Computed values

## B2SeS2 (P2_1/c)
r2SCAN+rVV10 results
magnetization M: 0.0 μ_B/atom

## Co4MnFe3 (Im-3m)
DFT-LDA results
magnetization M: 2.3 μ_B/atom

## Al5As4P (P2_1)
r2SCAN+rVV10 results
magnetization M: 0.0 μ_B/atom

## diindium trisulfide (In2S3) (Fddd)
r2SCAN+rVV10 results
magnetization M: 0.0 μ_B/atom

## Zr2N2Te (P6_3/mmc)
HSE results
magnetization M: 0.0 μ_B/atom

## MnFe2Ni (R-3m)
PBEsol+SOC results
magnetization M: 2.2 μ_B/atom

## ZnGa2HfS6 (P1)
r2SCAN+rVV10 results
magnetization M: 0.0 μ_B/atom

## MoMnSb2 (Pmc2_1)
r2SCAN+rVV10 results
magnetization M: 0.8 μ_B/atom